DFT results

EAM (force field) run on Co₄PdCu (P6̄, hexagonal) finished: shear modulus (Hill average) = 54.16 GPa, Young's modulus (Hill average) = 146.4 GPa, elastic constant C11 = 236.2 GPa, elastic constant C12 = 144.4 GPa, elastic constant C13 = 109.7 GPa, elastic constant C33 = 285.8 GPa